We ran r2SCAN shifted to the HSE06 gap on Ba2Pt3O8 (space group R-3m) and found that its RI at 589 nm (polarization ⊥ c) is 2.45 and its RI at 589 nm (along c) is 2.12.

When CuPO4 (space group P2_1/c) is calculated with r2SCAN shifted to the HSE06 gap, the refractive index at 589 nm in a direction 55° from the a axis is 2.84, the refractive index n along [010] at λ = 589 nm is 3.69 and the refractive index (589 nm, 28° from c) is 4.16.

We ran r2SCAN+U shifted to the HSE06 gap on Ca3Co2Si4O14 (space group C2/c) and found that its n(589 nm) for E ⊥ bc is 1.80, its refractive index n along [010] at λ = 589 nm is 1.85 and its RI at 589 nm (along c) is 1.99.

When C10H18CdO9 (space group C2/c) is calculated with r2SCAN+rVV10 shifted to the HSE06 gap, the refractive index at 589 nm in a direction 23° from the a axis is 1.58, the refractive index (589 nm, 30° from c) is 1.70 and the refractive index n along [010] at λ = 589 nm is 1.75.

When MnAl6Si4O19 (space group P2_1/m) is calculated with r2SCAN+U shifted to the HSE06 gap, the n(589 nm, E ⊥ ab) is 1.78, the n (E ∥ a, λ = 589 nm) is 1.88 and the refractive index n along [010] at λ = 589 nm is 1.92.

We ran r2SCAN+rVV10 shifted to the HSE06 gap on BaSn2O3 (space group Pca2_1) and found that its n (E ∥ a, λ = 589 nm) is 3.16, its refractive index n along [010] at λ = 589 nm is 2.51 and its RI at 589 nm (along c) is 3.49.

When Cs3BiSb2O6 (space group P-3m1) is calculated with r2SCAN shifted to the HSE06 gap + spin-orbit coupling, the RI at 589 nm (polarization ⊥ c) is 2.33 and the RI at 589 nm (along c) is 2.17.

We ran r2SCAN shifted to the HSE06 gap on KCuF6 (space group C2/m) and found that its refractive index at 589 nm in a direction 15° from the a axis is 2.17, its refractive index n along [010] at λ = 589 nm is 2.19 and its refractive index (589 nm, 49° from c) is 2.35.

We ran r2SCAN shifted to the HSE06 gap on AuAlS2 (space group P2/c) and found that its refractive index n along [010] at λ = 589 nm is 2.69, its refractive index at 589 nm in a direction 3° from the a axis is 3.14 and its refractive index approximately perpendicular to (001) at a wavelength of 589 nm is 3.37.

When KVO2(SO4)·H2O (space group P2_12_12_1) is calculated with r2SCAN shifted to the HSE06 gap, the n (E ∥ a, λ = 589 nm) is 1.92, the refractive index n along [010] at λ = 589 nm is 1.87 and the RI at 589 nm (along c) is 1.84.

When Gd4Cr4O11 (space group P1) is calculated with r2SCAN+U shifted to the HSE06 gap, the refractive index (589 nm, 3° from c) is 2.34, the refractive index at 589 nm in a direction 43° from the a axis is 2.37 and the index of refraction at 44° to the b-axis for a wavelength of 589 nm is 2.74.

When UZr2Se6 (space group P-31m) is calculated with r2SCAN+rVV10 shifted to the HSE06 gap, the RI at 589 nm (polarization ⊥ c) is 3.93 and the RI at 589 nm (along c) is 2.69.

We ran r2SCAN shifted to the HSE06 gap on Y2Si2O7 (space group P2_1/m) and found that its refractive index at 589 nm in a direction 22° from the a axis is 1.72, its refractive index n along [010] at λ = 589 nm is 1.74 and its refractive index (589 nm, 39° from c) is 1.74. As measured, Y2Si2O7 (phase not stated) has a refractive index of 1.738 (at 589 nm, middle principal value).

We ran r2SCAN shifted to the HSE06 gap on PrOsH5 (space group Cmcm) and found that its n (E ∥ a, λ = 589 nm) is 2.76, its refractive index n along [010] at λ = 589 nm is 2.74 and its RI at 589 nm (along c) is 3.25.

When RbPrNb2O7 (space group Imma) is calculated with r2SCAN shifted to the HSE06 gap, the n (E ∥ a, λ = 589 nm) is 2.05, the refractive index n along [010] at λ = 589 nm is 2.07 and the RI at 589 nm (along c) is 2.07.

When Rb2TlAlSb2 (space group Ibam) is calculated with r2SCAN+rVV10 shifted to the HSE06 gap, the n (E ∥ a, λ = 589 nm) is 5.43, the refractive index n along [010] at λ = 589 nm is 3.50 and the RI at 589 nm (along c) is 4.69.